Computed values

1. mercury indium selenide HgIn₂Se₂ [R3̄m]: DFT-PBEsol (remark: doubtful: it relaxed to a cell whose proportions differ from the given one's by over 8%) cell volume V (hexagonal axes, 15 atoms) 455.2 Å³
2. calcite-type gallium borate [R3̄c]: DFT-PBE cell volume V (hexagonal axes) 267.6 Å³, number of formula units Z 6
3. tantalum chromium selenide Ta₂CrSe₆ [C2/m]: rVV10 cell volume V (Z = 2) 416.8 Å³
4. TiMo₃CN₃ [P3m1]: DFT-r2SCAN cell volume V (Z = 1) 79.96 Å³
5. potassium platinum silicide K₂PtSi₂ [P3̄m1]: DFT-r2SCAN cell volume V 186.3 Å³, number of atoms in the cell 5, volume per atom 37.26 Å³
6. Ca-Mg-Pd compound Ca₄MgPd₅ [P4/mmm]: DFT-r2SCAN cell volume V (10 atoms) 203.4 Å³
7. GeSi₄C [Cm]: DFT (LDA) cell volume V 194.4 Å³, number of atoms in the cell 12
8. tantalum titanium oxide TaTi₃O₈ [C222]: SevenNet-0 (machine-learned potential) cell volume V 292.6 Å³, number of formula units Z 2, volume per atom 12.19 Å³
9. GeBrCl [P-1]: r²SCAN+rVV10 cell volume V (Z = 2) 170.1 Å³
10. cubic perovskite rubidium calcium fluoride: vdW-DF-cx cell volume V 88.70 Å³, number of atoms in the cell 5
11. lead tin titanium oxide Pb₂SnTiO₆ [P4/mmm]: DFT-PBEsol cell volume V (Z = 1) 128.1 Å³
12. Ru-Mo-Al-Co compound Ru₂MoAl₇Co [Cm]: vdW-DF2 cell volume V (22 atoms) 327.2 Å³
13. Li-Pt-Ga compound Li₂PtGa [F4̄3m]: DFT-PBE cell volume V (16 atoms) 223.7 Å³, volume per atom 13.98 Å³
14. 3R-molybdenum disulfide: GFN1-xTB (tight binding) (remark: doubtful: it relaxed to a cell whose proportions differ from the given one's by over 8%) cell volume V (hexagonal axes, Z = 3) 160.1 Å³
15. monoclinic aluminum niobate: DFT-PBE cell volume V 288.9 Å³, number of atoms in the cell 24, volume per atom 12.04 Å³
16. Cs₂V₂Br₅Cl [Amm2]: HISS (remark: not the ground state) cell volume V (20 atoms) 652.3 Å³
17. indium gallium sulfide In₃GaS₄ [P3m1]: PBE+D3(BJ) cell volume V 199.7 Å³, number of formula units Z 1, volume per atom 24.97 Å³
18. Hf-Ir compound HfIr [Pnma]: DFT-PBE cell volume V (8 atoms) 146.0 Å³
19. B2 YZn: DFT-PBE cell volume V 45.59 Å³, number of atoms in the cell 2
20. Sr3Zn3BiAs2H3 [R3]: r²SCAN+SOC cell volume V (hexagonal axes) 715.5 Å³, number of atoms in the cell 36, volume per atom 19.88 Å³
21. lanthanum gallium bromide La₃GaBr₃ [Pm3̄m]: DFT-PBE cell volume V 234.1 Å³, number of atoms in the cell 7
22. LaCuSb2O7Cl [P4/mmm]: DFT-r2SCAN cell volume V (12 atoms) 176.9 Å³
23. BaHgSbH [P4/nmm]: mBEEF cell volume V 204.8 Å³, number of atoms in the cell 8, volume per atom 25.60 Å³
24. ordered HgSe₀.₅Te₀.₅ [R3m]: DFT-PBEsol cell volume V (hexagonal axes, 12 atoms) 381.4 Å³, volume per atom 31.78 Å³
25. Sc-In compound Sc₂In [P6₃/mmc]: vdW-DF-cx cell volume V (6 atoms) 135.4 Å³, volume per atom 22.57 Å³
26. Li₂BiSbS₄ [Pmma]: PET-OMAD-S (machine-learned potential) cell volume V (Z = 2) 323.2 Å³
27. PbGe₂SeTe₂ [I4/mmm]: PET-OMat-S (machine-learned potential) cell volume V 339.1 Å³, number of formula units Z 2
28. NbSSe [P3m1]: GFN1-xTB (tight binding) cell volume V (12 atoms) 202.0 Å³, volume per atom 16.83 Å³
29. Nb8B4Sn2SeS [Imm2]: SevenNet-l3i5 (machine-learned potential) cell volume V (32 atoms) 504.8 Å³, volume per atom 15.77 Å³
30. Fe2(NH3)2S3 [R32]: DFT-r2SCAN cell volume V (hexagonal axes) 579.1 Å³, number of atoms in the cell 39, volume per atom 14.85 Å³
31. cadmium mercury zinc selenide CdHgZn₃Se₅ [Cm]: DFT-PBEsol cell volume V 495.5 Å³, number of formula units Z 2
32. lanthanum iron garnet (La₃Fe₅O₁₂): DFT-r2SCAN cell volume V (160 atoms) 2064 Å³